| formula | space group | theory | result |
|---|---|---|---|
| PtV$_{2}$ | I4/mmm | GGA-PBE | volume of the conventional unit cell (Z = 2) 85.38 Å³ |
| ThRhAs | P-43m | SevenNet-l3i5 (machine-learned potential) | volume of the conventional unit cell (12 atoms) 277.6 Å³; volume per atom 23.13 Å³ |